Computed values

According to r²SCAN+rVV10 with dielectric-dependent hybrid r²SCAN band edges, the InAs(110)/AlSb(110) interface has a valence band discontinuity ΔEv (positive if higher in InAs) of -0.14 eV. As measured, the interface of AlSb with InAs has a valence band offset of 0.18 eV (AlSb's edge is the higher, (001) face).
According to r²SCAN+rVV10 with HSE06 band edges, the Nd2O3(01-11)/BeSe(100) interface (remark: 4f levels left out) has a valence band discontinuity ΔEv (positive if higher in Nd2O3) of -2.13 eV and a conduction band discontinuity ΔEc (positive if higher in Nd2O3) of -0.189 eV.
At the r²SCAN+rVV10 with HSE06 band edges level, the AlGaAs2(112) [zincblende (110)]/Na3OCl(110) interface shows a valence band discontinuity ΔEv (positive if higher in AlGaAs2) of -0.45 eV and a conduction band discontinuity ΔEc (positive if higher in AlGaAs2) of -2.36 eV.
According to r²SCAN+rVV10 with HSE06 band edges, the PbS(100)/La2O2S(0001) interface, fit 2 has a valence band discontinuity ΔEv (positive if higher in PbS) of 1.55 eV and a conduction band discontinuity ΔEc (positive if higher in PbS) of -2.08 eV.
At the r²SCAN+rVV10 with HSE06 band edges level, the Mg3P2(110)/AlAs(110) interface shows a valence band discontinuity ΔEv (positive if higher in Mg3P2) of -0.86 eV and a conduction band discontinuity ΔEc (positive if higher in Mg3P2) of -0.61 eV.
According to r²SCAN+rVV10 with HSE06 band edges, the ScPtSb(110)/ZnSnSb2(101) interface, fit 3 has a valence band discontinuity ΔEv (positive if higher in ScPtSb) of -0.0115 eV and a conduction band discontinuity ΔEc (positive if higher in ScPtSb) of 0.403 eV.
At the r²SCAN+rVV10 with HSE06 band edges level, the SiGe(110)/AlInP2(112) [zincblende (110)] interface, fit 2 (remark: not checked against measurements) shows a valence band discontinuity ΔEv (positive if higher in SiGe) of 0.97 eV and a conduction band discontinuity ΔEc (positive if higher in SiGe) of -0.21 eV.
At the r²SCAN+rVV10 with HSE06 band edges level, the InGaO3(0001)/trigonal GeO2(10-10) interface shows a valence band discontinuity ΔEv (positive if higher in InGaO3) of 0.38 eV and a conduction band discontinuity ΔEc (positive if higher in InGaO3) of -1.76 eV.
According to r²SCAN+rVV10 with HSE06 band edges, F-43m AlSb(110) on Pn-3m Cu2O(110), fit 2 has a valence band discontinuity ΔEv (positive if higher in AlSb) of 1.00 eV and a conduction band discontinuity ΔEc (positive if higher in AlSb) of 0.605 eV.
At the r²SCAN+rVV10 with HSE06 band edges level, Fm-3m Li2Te(111) on P-3m1 ThCu2P2(0001) shows a valence band discontinuity ΔEv (positive if higher in Li2Te) of -0.81 eV and a conduction band discontinuity ΔEc (positive if higher in Li2Te) of 1.76 eV.
According to r²SCAN+rVV10 with HSE06 band edges, P63/mmc WSe2(0001) on Cmcm DyCl3(021) (remark: 4f levels left out) has a valence band discontinuity ΔEv (positive if higher in WSe2) of 3.39 eV and a conduction band discontinuity ΔEc (positive if higher in WSe2) of 0.0219 eV.
According to r²SCAN+rVV10 with HSE06 band edges, the AlGaN2(110) [wurtzite (10-10)]/Cu2O(111) interface, fit 2 has a valence band discontinuity ΔEv (positive if higher in AlGaN2) of -1.16 eV and a conduction band discontinuity ΔEc (positive if higher in AlGaN2) of 1.28 eV.